First-principles data

rhombohedral TiRb2TeO6 [No. 146], temperature: 300, carriers: holes, doping: 19 by AMSET in r2SCAN → hole mobility at 300 K (AMSET) 0.4 cm2/V·s, AMSET-predicted Seebeck coefficient α at nh = 10¹⁹ cm⁻³ and T = 300 K 589 μV K⁻¹, AMSET power factor S²σ at optimal hole doping at 300 K 3.0 μW/(cm K²)